DFT results

1. In2Se3 in #148: r²SCAN+rVV10 elastic constant (C15) 1.5 GPa
2. Bi3AsTe3 in P21/m: r²SCAN+rVV10 elastic constant (C11) 37.8 GPa, elastic constant (C12) 24.6 GPa, elastic constant (C13) 8.2 GPa, elastic constant (C22) 76.7 GPa, elastic constant (C23) 8.2 GPa, elastic constant (C33) 76.7 GPa